First-principles data

monoclinic magnesium zinc mercury chloride MgZnHgCl6 [Cm] was studied in PET-MAD-S 1.6+D3(BJ) (machine-learned potential), where its average volume per atom equals 23.0 A^3/atom.

A (221) slab of orthorhombic barium copper silicide BaCu3Si2 [Cmcm] was studied in r²SCAN, where its E_surf equals 0.92 J m-2.

Within r²SCAN+U, BaMn2V2O8 [I41/acd] is found to have a splitting between the top valence band and the next same-spin band of 0.00 eV.

Within rVV10, orthorhombic AgNCO [Cmcm] ((100)-plane biaxial strain: +2%) is found to have a strain energy of 0.862 meV/atom and an average in-plane normal stress (+ tensile, − compressive) of 0.486 GPa.

B27-TiB(001) with a fcc Pt(110) overlayer, fit 3 was studied in r²SCAN+rVV10, where its W_sep equals 5.64 J m-2, its shortest nearest-neighbor distance across the interface equals 2.08 Å and its Φ(Pt) − Φ(TiB) equals 1.85 eV.

Within r²SCAN+rVV10, cubic Y4SbTe3 [Pm-3m] is found to have an incompressibility of 69 GPa.

monoclinic La-Rh-Pt compound La4RhPt2 [C2/m] was studied in r²SCAN, where its unscreened free-electron (Drude) plasma energy equals 3.17 eV, its smallest principal Drude plasma energy ħω_p equals 3.05 eV, its lowest plasmon frequency equals 11.24 eV, its solar absorptance αs (opaque) equals 47 %, its visible light transmittance of a 10 nm film equals 32 % and its width of the energy range where the principal components of Re ε differ in sign equals 0.00 eV.

triclinic C16H20O2S [P-1] was studied in r²SCAN+rVV10, where its E(VB) − E(VB−1) equals 0.20 eV.

orthorhombic Ba3ReO5Cl2 [Cmcm] was studied in HSE06, where its theoretical direct gap Eg^dir equals 2.63 eV.

Within HSE06 + spin-orbit coupling, the Zn0.25Mg0.75S0.1875Se0.8125/InP heterojunction (substrate: InP(110)) is found to have a ΔEv (Zn0.25Mg0.75S0.1875Se0.8125 relative to InP) of -1.171 eV, a theoretical energy gap of Zn0.25Mg0.75S0.1875Se0.8125 of 3.107 eV and a theoretical energy gap of InP of 1.384 eV.

A sheet of Sn2SeTe was studied in LDA, where its conduction-band effective mass equals 0.08 m₀.

Within r²SCAN+U, Sr3Fe2O5 [Cmmm] (remark: has imaginary modes) is found to have a frequency of the most unstable phonon mode of -67 cm⁻¹, a largest phonon frequency in the Brillouin zone of 617 cm⁻¹ and a frequency of the highest longitudinal optical (LO) mode at the Γ point of 598 cm⁻¹.

NbPt2 [Immm] (at 600 K) was studied in r²SCAN, where its median heat-carrier MFP equals 7.1 nm, its median group velocity vg of the heat carriers equals 2.2 km s⁻¹ and its median lifetime of heat-carrying phonons equals 4.1 ps.

Within r²SCAN+rVV10, monoclinic C6H6Cl2FeN2S2 [C2/c] is found to have an iron electric field gradient (Vzz) of 22.2 ×10²¹ V/m², a Fe quadrupolar asymmetry parameter ηQ of 0.39, a nitrogen electric field gradient (Vzz) of -6.03 ×10²¹ V/m², a N quadrupolar asymmetry parameter ηQ of 0.08, a N NQCC (absolute value) of 2.98 MHz and a position of the highest-frequency peak in the nitrogen NQR spectrum of 2.29 MHz.

BaPdAs [P213] was studied in r²SCAN+rVV10 (remark: metallic, and in good metals electrons carry most of the heat), where its B/G ratio equals 3.37, its P-wave velocity VP equals 3.72 km s⁻¹, its transverse elastic wave velocity vt equals 1.72 km s⁻¹, its average elastic wave velocity vm equals 1.93 km s⁻¹, its characteristic Debye temperature Θ equals 195 K and its theoretical minimum κL equals 0.46 W m-1 K-1.

(Zr0.92Hf0.08)O2 glass was studied in r²SCAN+rVV10 (remark: a learned potential made the glass), where its harmonic specific heat at 500 K equals 0.515 J g⁻¹ K⁻¹ and its harmonic specific heat at 600 K equals 0.531 J g⁻¹ K⁻¹.

Ba4SrF10 [I4/m] was studied in r²SCAN, where its single-crystal elastic constant C16 equals -0.1 GPa.

Within r²SCAN, orthorhombic Ba-Mg-Ga compound BaMg2Ga6 [Immm] is found to have a G-modulus of 30.1 GPa, a Young's modulus of 74.7 GPa, a Poisson ratio of 0.24, a density of 5.06 g/cm3, a K of 44.4 GPa and a universal elastic anisotropy (AU) of 0.80.

cubic molybdenum iron germanide MoFeGe [F-43m] was studied in r²SCAN+rVV10, where its E_form equals -0.06 eV atom⁻¹.

Within r²SCAN+rVV10 with HSE06 band edges, V on Na's site in antifluorite Na2Se [Fm-3m] is found to have a charge-state transition level (2+/+) referenced to the VBM of 1.12 eV, a charge-state transition level (2+/+) under the CBM of 1.92 eV, a charge-state transition level (+/0) referenced to the VBM of 2.80 eV and a charge-state transition level (+/0) under the CBM of 0.24 eV.

Within r²SCAN, Sr3Ir7Ga2 [R-3m] is found to have an ε2^inter(3 eV) of 11 and an ε2^inter(5 eV) of 6.4.

Within r²SCAN, cubic rubidium protactinium uranium oxide Rb4Pa3UO12 [Im-3m] is found to have an energy above hull (E_hull) of 1 meV/atom, a cohesive energy per atom of 6.40 eV atom⁻¹, a density of 7.29 g/cm3 and a formation enthalpy with spin-orbit coupling of -3.334 eV atom⁻¹.

monoclinic calcium tin sulfide CaSn3S4 [Pm] was studied in r²SCAN+rVV10, where its mdh* equals 0.36 m₀, its effective density of states in the valence band at 300 K equals 5.4e+18 cm^-3 and its E(VB) − E(VB−1) equals 0.31 eV.

monoclinic C8H20Br4N2Pb [P21/c] was studied in r²SCAN+rVV10, where its B/G ratio equals 2.48, its P-wave velocity VP equals 2.83 km s⁻¹, its transverse elastic wave velocity vt equals 1.45 km s⁻¹, its average elastic wave velocity vm equals 1.62 km s⁻¹, its characteristic Debye temperature Θ equals 213 K and its theoretical minimum κL equals 0.62 W m-1 K-1.

orthorhombic magnesium gallium tin nitride MgGa2SnN4 [Pmm2] was studied in HSE06, where its theoretical smallest direct gap equals 1.719 eV.

cubic barium silver antimonide Ba2AgSb [Fm-3m] was studied in LDA (remark: doubtful: the gap is so narrow that the bands may be crossed or inverted), where its theoretical band gap Eg equals 0.14 eV.

hexagonal Fe-Ag-Al-Ga compound FeAg2Al3Ga3 [P-62m] (in the unit cell of FeZn2Al3Ga3) was studied in GGA-PBEsol, where its avg. NN distance rNN equals 2.524 Å and its mean distance between the silver site and the 9 closest atoms equals 2.716 Å.

Within r²SCAN shifted to the HSE06 gap, tetragonal GeO2 [I-4m2] is found to have a photon energy at which the direct absorption coefficient reaches 1 μm⁻¹ of 6.21 eV, a theoretical offset of the absorption onset above the band gap of 0.47 eV, a photon energy at which the direct absorption coefficient reaches 10 μm⁻¹ of 6.46 eV, an α_dir(589 nm) of 0.00 per μm and a photovoltaic efficiency limit of a 0.5 μm film from direct optical transitions of 0.0 %.

Within r²SCAN, a neutral Cu vacancy in famatinite-type Cu3AsSe4 (2a position, fractional coordinates 0, 0, 0, copper-rich environment) is found to have an E_f (unrelaxed) of 0.60 eV and a Δμ_tot of 0.0 μB.

Within r²SCAN, Ca2NiPdO6 [R3] is found to have an average volume per atom of 11.9 A^3/atom.

La4BiTe3 [I4/mmm] was studied in r²SCAN+rVV10, where its occupied Bi 6p band center relative to the Fermi level equals -2.49 eV, its Te 5s orbital occupancy per atom equals 1.6, its occupied Te 5s band center relative to the Fermi level equals -12.24 eV, its Te 5p orbital occupancy per atom equals 4.4 and its occupied Te 5p band center relative to the Fermi level equals -4.00 eV.

amorphous Ga39Sn39Zn22 oxide was studied in r²SCAN+rVV10 (remark: a learned potential made the glass; this method failed its lab check; its conductivities tend to be low), where its κAF(100 K) equals 0.452 W m-1 K-1, its κAF(150 K) equals 0.604 W m-1 K-1, its κAF(200 K) equals 0.709 W m-1 K-1, its κAF(250 K) equals 0.782 W m-1 K-1, its κAF(400 K) equals 0.896 W m-1 K-1 and its κAF(500 K) equals 0.931 W m-1 K-1.